DFT results

## Ga8P4As3Sb (space group P3m1)
LDA results
cell volume V: 348.5 Å³
number of formula units Z: 1

## Cs3Ca2Mo2O8(AsO4) (space group C2/c)
r2SCAN results
cell volume V: 1491 Å³
number of formula units Z: 4

## intermetallic VAu2 (space group I4/mmm)
HISS results
remark: not the ground state; doubtful
cell volume V: 105.3 Å³
number of atoms in the cell: 6

## K2NbF4 (space group I4/mmm)
r²SCAN-L results
cell volume V (14 atoms): 241.9 Å³

## Al3P2As (space group P-3m1)
PBEsol results
cell volume V: 100.0 Å³
number of atoms in the cell: 6

## Mg(OTf)2 (space group R-3)
HSE06+D3 results
cell volume V (hexagonal axes, 51 atoms): 680.9 Å³

## cesium rubidium silver selenide (CsRbAg6Se4) (space group Cm)
r2SCAN results
cell volume V: 620.7 Å³
number of formula units Z: 2

## titanium tantalum nitride (Ti2Ta2N3) (space group I4/mmm)
PET-OMat-S (machine-learned potential) results
cell volume V (14 atoms): 159.1 Å³
volume per atom: 11.37 Å³

## thallium iron bromide (Tl5FeBr8) (space group I-4)
r²SCAN+U+rVV10 results
cell volume V (28 atoms): 1124 Å³
volume per atom: 40.15 Å³

## intermetallic Re3Pt4 (space group P6_3/m)
r2SCAN results
cell volume V (14 atoms): 208.5 Å³

## orthorhombic lanthanum gallium oxide (space group Pnma)
r2SCAN results
cell volume V: 236.4 Å³
number of formula units Z: 4

## potassium lanthanum telluride (KLaTe4) (space group P4/nbm)
r²SCAN+rVV10 results
cell volume V (12 atoms): 426.7 Å³

## lanthanum copper aluminum silicide (La3CuAl3Si2) (space group P-62m)
HSE06 results
cell volume V (9 atoms): 198.5 Å³

## scandium tin boride (Sc3SnB) (space group Pm-3m)
r2SCAN results
cell volume V (5 atoms): 100.4 Å³

## Zn2SiGeN4 (space group Pc)
PET-MAD-S 1.6 (machine-learned potential) results
cell volume V (16 atoms): 172.7 Å³
volume per atom: 10.79 Å³

## trinickel boride (space group Pnma)
HSE06 results
cell volume V (16 atoms): 145.9 Å³